First-principles data

r²SCAN run on VCrC (Fdd2) finished: Cr–C nearest-neighbor distance = 1.97 Å, V–C nearest-neighbor distance = 1.98 Å
r²SCAN run on Zr₆CoGa₂ (P6̄2m) finished: Zr–Co nearest-neighbor distance = 2.57 Å, Zr–Ga nearest-neighbor distance = 2.91 Å
r²SCAN+U+rVV10 run on Ag₂MnBr₆ (Pnnm) finished: Mn–Br nearest-neighbor distance = 2.64 Å, Ag–Br nearest-neighbor distance = 2.71 Å
r²SCAN+rVV10 run on ScIn2Br5 (C2/c) finished: Sc–Br nearest-neighbor distance = 2.60 Å, In–Br nearest-neighbor distance = 3.08 Å
r²SCAN run on Ba₃Pu₂MoO₉ (P2/m) finished: Mo–O nearest-neighbor distance = 1.95 Å, Pu–O nearest-neighbor distance = 2.18 Å, Ba–O nearest-neighbor distance = 2.89 Å
r²SCAN run on La₃Ru₂Sn₃ (C2/m) finished: La–Ru nearest-neighbor distance = 2.66 Å, Ru–Sn nearest-neighbor distance = 2.66 Å, La–Sn nearest-neighbor distance = 3.35 Å, smallest tin–tin separation d_min = 3.43 Å
r²SCAN run on Y2Co12P7 (P-6) finished: Co–P nearest-neighbor distance = 2.11 Å, Y–P nearest-neighbor distance = 2.81 Å
r²SCAN+rVV10 run on RbHfH2Cl8 (P-1) finished: H–Cl nearest-neighbor distance = 1.31 Å, Hf–Cl nearest-neighbor distance = 2.41 Å, Rb–Cl nearest-neighbor distance = 3.28 Å
r²SCAN run on ScHf₄NbSi₄ (P4/m) finished: smallest silicon–silicon separation d_min = 2.43 Å, Hf–Si nearest-neighbor distance = 2.71 Å, Nb–Si nearest-neighbor distance = 2.74 Å, Sc–Si nearest-neighbor distance = 2.74 Å
r²SCAN run on SrCuAlSe3 (P21/m) finished: Cu–Se nearest-neighbor distance = 2.45 Å, Al–Se nearest-neighbor distance = 2.51 Å, Sr–Se nearest-neighbor distance = 3.14 Å
r²SCAN run on Pm₂NpN₄ (Pbam) finished: Np–N nearest-neighbor distance = 2.01 Å, Pm–N nearest-neighbor distance = 2.43 Å
r²SCAN+rVV10 run on Ba₃CeVS₆ (R3̄c) finished: V–S nearest-neighbor distance = 2.53 Å, Ce–S nearest-neighbor distance = 2.76 Å, Ba–S nearest-neighbor distance = 3.16 Å
r²SCAN+rVV10 run on K₃Pm₂TbS₆ (C2/m) finished: Tb–S nearest-neighbor distance = 2.78 Å, Pm–S nearest-neighbor distance = 2.83 Å, K–S nearest-neighbor distance = 3.17 Å
r²SCAN run on TiBi₂ (Fddd) finished: smallest titanium–titanium separation d_min = 2.94 Å, Ti–Bi nearest-neighbor distance = 2.95 Å
r²SCAN+rVV10 run on BaSrSeS (R3m) finished: Sr–S nearest-neighbor distance = 3.07 Å, Sr–Se nearest-neighbor distance = 3.13 Å, Ba–S nearest-neighbor distance = 3.18 Å
r²SCAN+rVV10 run on K2ErPuTe4 (P2/m) finished: Er–Te nearest-neighbor distance = 3.07 Å, Pu–Te nearest-neighbor distance = 3.14 Å, K–Te nearest-neighbor distance = 3.45 Å
r²SCAN+U run on LiPu4O12 (P-1) finished: Pu–O nearest-neighbor distance = 1.85 Å, Li–O nearest-neighbor distance = 1.98 Å
r²SCAN+rVV10 run on Ba₄Ge₃S₉Cl₂ (P6₃) finished: Ge–S nearest-neighbor distance = 2.16 Å, Ba–Cl nearest-neighbor distance = 2.96 Å
r²SCAN run on RbNaSeO₄ (P6₃) finished: Se–O nearest-neighbor distance = 1.64 Å, Na–O nearest-neighbor distance = 2.19 Å, Rb–O nearest-neighbor distance = 3.00 Å
r²SCAN+rVV10 run on Ag3SAt (P21) finished: Ag–S nearest-neighbor distance = 2.51 Å, Ag–At nearest-neighbor distance = 2.89 Å
r²SCAN+rVV10 run on C₂₈H₃₀N₄O₂S₂ (P1̄) finished: H–N nearest-neighbor distance = 1.03 Å, C–H nearest-neighbor distance = 1.08 Å, C–O nearest-neighbor distance = 1.24 Å, C–N nearest-neighbor distance = 1.34 Å, smallest carbon–carbon separation d_min = 1.39 Å, C–S nearest-neighbor distance = 1.66 Å
r²SCAN run on La₃AgO₆ (P2/m) finished: Ag–O nearest-neighbor distance = 2.00 Å, La–O nearest-neighbor distance = 2.33 Å
r²SCAN run on La₄IrIn₂ (C2/m) finished: La–Ir nearest-neighbor distance = 2.76 Å, smallest indium–indium separation d_min = 3.04 Å
r²SCAN run on ScFe₄Sn₆ (I4̄2m) finished: smallest iron–iron separation d_min = 2.42 Å, Fe–Sn nearest-neighbor distance = 2.61 Å, Sc–Sn nearest-neighbor distance = 3.12 Å